When a Tl(Al) center in a-Al2O3 (avg. over sites) is calculated with HSE06 (remark: this method missed its lab check; a learned potential made the glass), the vertical level above valence band (charge -2 to -1) is 1.24 eV and the vertical level below conduction band (charge -2 to -1) is 4.22 eV.